formula & space group & system & functional & remark & result \\
\hline
4H-silicon carbide & P63mc & C-site Rh, 2a position with (x, y, z) = (0, 0, 0.19) & r²SCAN with HSE06 band edges & - & number of unpaired spins in charge state +1 0.00; number of unpaired spins in charge state 0 1; number of unpaired spins in charge state -1 0.00 \\
AgSnO5P & C2/c & missing Ag atom & r²SCAN with HSE06 band edges & further charges may be stable & number of unpaired spins in charge state 0 1; number of unpaired spins in charge state -1 0.00 \\
BeSnAsP & I212121 & Cr on Sn's site & r²SCAN with HSE06 band edges & further charges may be stable & number of unpaired spins in charge state 0 2; number of unpaired spins in charge state -1 3 \\
ZnCs3H5 & I4/mcm & interstitial Li & r²SCAN with HSE06 band edges & further charges may be stable & number of unpaired spins in charge state +1 0.00; number of unpaired spins in charge state 0 1 \\
V2O3(SeO3)2 & P21/c & interstitial O & r²SCAN+rVV10 with HSE06 band edges & - & number of unpaired spins in charge state +4 0.00; number of unpaired spins in charge state +3 1; number of unpaired spins in charge state +2 0.00; number of unpaired spins in charge state 0 0.00 \\
SnCuTb3S7 & P63 & Sn-site Ni & r²SCAN with HSE06 band edges & further charges may be stable & number of unpaired spins in charge state 0 0.00; number of unpaired spins in charge state -1 3; number of unpaired spins in charge state -2 2; number of unpaired spins in charge state -4 2 \\
YF3 & P63/m & Ca on Y's site & r²SCAN with HSE06 band edges & further charges may be stable & number of unpaired spins in charge state 0 1; number of unpaired spins in charge state -1 0.00 \\
orthorhombic AgCsCl2 & - & Cl self-interstitial & r²SCAN+rVV10 with HSE06 band edges & further charges may be stable & number of unpaired spins in charge state 0 1; number of unpaired spins in charge state -1 0.00 \\
GaZnON & Pca21 & N-site C & r²SCAN with HSE06 band edges & - & number of unpaired spins in charge state +1 2; number of unpaired spins in charge state 0 1; number of unpaired spins in charge state -1 0.00 \\
Al2Ca4Si2O11 & C2 & missing Ca atom, 2a position with (x, y, z) = (0, 0, 0) & r²SCAN with HSE06 band edges & further charges may be stable & number of unpaired spins in charge state -1 1; number of unpaired spins in charge state -2 0.00 \\
Sr3AlSb3 & Cmce & interstitial Al & r²SCAN+rVV10 with HSE06 band edges & - & number of unpaired spins in charge state +3 0.00; number of unpaired spins in charge state +2 1; number of unpaired spins in charge state +1 0.00 \\
ordered In0.5Al0.5Sb & I-42d & Sb on the In site & r²SCAN+rVV10 with HSE06 band edges & further charges may be stable & number of unpaired spins in charge state +2 0.00; number of unpaired spins in charge state +1 1; number of unpaired spins in charge state 0 0.00 \\